DFT results

1. triclinic C$_{16}$H$_{28}$O$_2$S$_2$Si$_4$ (space group P$\bar{1}$): r²SCAN+rVV10 principal EFG component V$_{zz}$ at the O site 8.58 ×10²¹ V/m², O quadrupolar asymmetry parameter η$_Q$ 0.19, unsigned quadrupole coupling constant (QCC) of O 5.31 MHz, position of the highest-frequency peak in the oxygen NQR spectrum 1.58 MHz, principal EFG component V$_{zz}$ at the S site 16.1 ×10²¹ V/m², S quadrupolar asymmetry parameter η$_Q$ 0.31
2. hexagonal calcium gadolinium nickel phosphide CaGdNi$_2$P$_2$ (space group P6$_3$/mmc): r2SCAN principal EFG component V$_{zz}$ at the Ca site -1.20 ×10²¹ V/m², Ca quadrupolar asymmetry parameter η$_Q$ 0.00, unsigned quadrupole coupling constant (QCC) of Ca 1.19 MHz, position of the highest-frequency peak in the calcium NQR spectrum 0.254 MHz, principal EFG component V$_{zz}$ at the Gd site -5.43 ×10²¹ V/m², Gd quadrupolar asymmetry parameter η$_Q$ 0.00
3. Na2CaGeCl6 (space group R3): r²SCAN+rVV10 principal EFG component V$_{zz}$ at the Ca site 0.24 ×10²¹ V/m², Ca quadrupolar asymmetry parameter η$_Q$ 0.00, unsigned quadrupole coupling constant (QCC) of Ca 0.240 MHz, position of the highest-frequency peak in the calcium NQR spectrum 0.051 MHz, principal EFG component V$_{zz}$ at the Ge site 0.09 ×10²¹ V/m², Ge quadrupolar asymmetry parameter η$_Q$ 0.00
4. Y5BS4 (space group I4/m): r2SCAN principal EFG component V$_{zz}$ at the B site 0.49 ×10²¹ V/m², B quadrupolar asymmetry parameter η$_Q$ 0.00, unsigned quadrupole coupling constant (QCC) of B 0.481 MHz, position of the highest-frequency peak in the boron NQR spectrum 0.241 MHz, principal EFG component V$_{zz}$ at the S site 1.38 ×10²¹ V/m², S quadrupolar asymmetry parameter η$_Q$ 0.46
5. monoclinic potassium lanthanum actinium telluride K$_3$LaAc$_2$Te$_6$ (space group C2/m): r²SCAN+rVV10 principal EFG component V$_{zz}$ at the La site 1.84 ×10²¹ V/m², La quadrupolar asymmetry parameter η$_Q$ 0.17, unsigned quadrupole coupling constant (QCC) of La 9.18 MHz, position of the highest-frequency peak in the lanthanum NQR spectrum 1.96 MHz, principal EFG component V$_{zz}$ at the Ac site 4.43 ×10²¹ V/m², Ac quadrupolar asymmetry parameter η$_Q$ 0.20
6. cubic GeSi$_{64}$ (space group P$\bar{4}$3m): r2SCAN principal EFG component V$_{zz}$ at the Ge site 0.00 ×10²¹ V/m²
7. monoclinic C$_9$H$_{11}$MnN$_9$O$_2$ (space group C2/c): r²SCAN+rVV10 principal EFG component V$_{zz}$ at the Mn site 1.54 ×10²¹ V/m², Mn quadrupolar asymmetry parameter η$_Q$ 0.40, unsigned quadrupole coupling constant (QCC) of Mn 12.3 MHz, position of the highest-frequency peak in the manganese NQR spectrum 3.59 MHz, principal EFG component V$_{zz}$ at the O site 19.8 ×10²¹ V/m², O quadrupolar asymmetry parameter η$_Q$ 0.69
8. monoclinic SrFePoO$_6$ (space group C2): r²SCAN+U principal EFG component V$_{zz}$ at the Po site 18.0 ×10²¹ V/m², Po quadrupolar asymmetry parameter η$_Q$ 0.58
9. monoclinic C$_6$H$_4$Cl$_2$N$_2$O (space group C2/c): r²SCAN+rVV10 principal EFG component V$_{zz}$ at the O site -15.3 ×10²¹ V/m², O quadrupolar asymmetry parameter η$_Q$ 0.08, unsigned quadrupole coupling constant (QCC) of O 9.49 MHz, position of the highest-frequency peak in the oxygen NQR spectrum 2.84 MHz
10. hexagonal Hf$_6$AuAl$_2$ intermetallic (space group P$\bar{6}$2m): r2SCAN principal EFG component V$_{zz}$ at the Al site 3.40 ×10²¹ V/m², Al quadrupolar asymmetry parameter η$_Q$ 0.00, unsigned quadrupole coupling constant (QCC) of Al 12.1 MHz, position of the highest-frequency peak in the aluminum NQR spectrum 3.62 MHz
11. tetragonal zirconium nickel phosphide ZrNi$_4$P$_2$ (space group P4$_2$/mnm): r2SCAN principal EFG component V$_{zz}$ at the Zr site -3.78 ×10²¹ V/m², Zr quadrupolar asymmetry parameter η$_Q$ 0.65, unsigned quadrupole coupling constant (QCC) of Zr 16.1 MHz, position of the highest-frequency peak in the zirconium NQR spectrum 4.50 MHz, principal EFG component V$_{zz}$ at the Ni site -2.17 ×10²¹ V/m², Ni quadrupolar asymmetry parameter η$_Q$ 0.65
12. Sr2Cu5Ge3 (space group Ibam): r2SCAN principal EFG component V$_{zz}$ at the Sr site 1.75 ×10²¹ V/m², Sr quadrupolar asymmetry parameter η$_Q$ 0.69, unsigned quadrupole coupling constant (QCC) of Sr 12.9 MHz, position of the highest-frequency peak in the strontium NQR spectrum 2.06 MHz
13. rhombohedral Na$_4$H$_3$Cl (space group R$\bar{3}$m): r2SCAN principal EFG component V$_{zz}$ at the Cl site 4.28 ×10²¹ V/m², Cl quadrupolar asymmetry parameter η$_Q$ 0.00, unsigned quadrupole coupling constant (QCC) of Cl 8.46 MHz, position of the highest-frequency peak in the chlorine NQR spectrum 4.23 MHz
14. cubic calcium silver nitride Ca$_{19}$Ag$_8$N$_7$ (space group Fm$\bar{3}$m): r2SCAN principal EFG component V$_{zz}$ at the Ag site -4.61 ×10²¹ V/m², Ag quadrupolar asymmetry parameter η$_Q$ 0.00
15. Ra2InO3F (space group P4/nmm): r2SCAN principal EFG component V$_{zz}$ at the In site 6.27 ×10²¹ V/m², In quadrupolar asymmetry parameter η$_Q$ 0.00, unsigned quadrupole coupling constant (QCC) of In 117 MHz, position of the highest-frequency peak in the indium NQR spectrum 19.5 MHz, principal EFG component V$_{zz}$ at the F site 0.24 ×10²¹ V/m², F quadrupolar asymmetry parameter η$_Q$ 0.00
16. rhombohedral manganese zirconium titanium sulfide MnZr$_2$TiS$_6$ (space group R3): r2SCAN principal EFG component V$_{zz}$ at the Mn site -0.36 ×10²¹ V/m², Mn quadrupolar asymmetry parameter η$_Q$ 0.45, unsigned quadrupole coupling constant (QCC) of Mn 2.88 MHz, position of the highest-frequency peak in the manganese NQR spectrum 0.834 MHz, principal EFG component V$_{zz}$ at the Ti site -3.83 ×10²¹ V/m², Ti quadrupolar asymmetry parameter η$_Q$ 0.35
17. CoAgAl2 (space group P4/mmm): r2SCAN principal EFG component V$_{zz}$ at the Co site 0.05 ×10²¹ V/m², Co quadrupolar asymmetry parameter η$_Q$ 0.00, unsigned quadrupole coupling constant (QCC) of Co 0.471 MHz, position of the highest-frequency peak in the cobalt NQR spectrum 0.101 MHz, principal EFG component V$_{zz}$ at the Ag site 1.37 ×10²¹ V/m², Ag quadrupolar asymmetry parameter η$_Q$ 0.00
18. Ba2CuF6 (space group Cmce): r2SCAN principal EFG component V$_{zz}$ at the Ba site 4.58 ×10²¹ V/m², Ba quadrupolar asymmetry parameter η$_Q$ 0.45, unsigned quadrupole coupling constant (QCC) of Ba 26.1 MHz, position of the highest-frequency peak in the barium NQR spectrum 13.5 MHz, principal EFG component V$_{zz}$ at the Cu site -16.7 ×10²¹ V/m², Cu quadrupolar asymmetry parameter η$_Q$ 0.12
19. orthorhombic LaMn$_2$GeN (space group Cmcm): r2SCAN principal EFG component V$_{zz}$ at the N site -0.78 ×10²¹ V/m², N quadrupolar asymmetry parameter η$_Q$ 0.97, unsigned quadrupole coupling constant (QCC) of N 0.387 MHz, position of the highest-frequency peak in the nitrogen NQR spectrum 0.384 MHz
20. monoclinic copper chromium hafnium sulfide CuCrHfS$_4$ (space group P2$_1$/m): r2SCAN principal EFG component V$_{zz}$ at the Cu site -0.45 ×10²¹ V/m², Cu quadrupolar asymmetry parameter η$_Q$ 0.73, unsigned quadrupole coupling constant (QCC) of Cu 2.38 MHz, position of the highest-frequency peak in the copper NQR spectrum 1.29 MHz, principal EFG component V$_{zz}$ at the Cr site -0.75 ×10²¹ V/m², Cr quadrupolar asymmetry parameter η$_Q$ 0.05
21. monoclinic sodium indium chloride Na$_5$InCl$_6$ (space group C2/m): r²SCAN+rVV10 principal EFG component V$_{zz}$ at the In site 0.91 ×10²¹ V/m², In quadrupolar asymmetry parameter η$_Q$ 0.44, unsigned quadrupole coupling constant (QCC) of In 17.0 MHz, position of the highest-frequency peak in the indium NQR spectrum 2.79 MHz
22. cubic manganese iron carbide Mn$_{22}$FeC$_6$ (space group Fm$\bar{3}$m): r2SCAN principal EFG component V$_{zz}$ at the Fe site 1.09 ×10²¹ V/m², Fe quadrupolar asymmetry parameter η$_Q$ 0.60, principal EFG component V$_{zz}$ at the C site 0.62 ×10²¹ V/m², C quadrupolar asymmetry parameter η$_Q$ 0.38
23. Sr2MnAlSe5 (space group Cmc2_1): r²SCAN+rVV10 principal EFG component V$_{zz}$ at the Mn site -1.08 ×10²¹ V/m², Mn quadrupolar asymmetry parameter η$_Q$ 0.57, unsigned quadrupole coupling constant (QCC) of Mn 8.58 MHz, position of the highest-frequency peak in the manganese NQR spectrum 2.44 MHz, principal EFG component V$_{zz}$ at the Al site -1.37 ×10²¹ V/m², Al quadrupolar asymmetry parameter η$_Q$ 0.49
24. NiPt2B (space group Pnma): r2SCAN principal EFG component V$_{zz}$ at the B site -0.57 ×10²¹ V/m², B quadrupolar asymmetry parameter η$_Q$ 0.33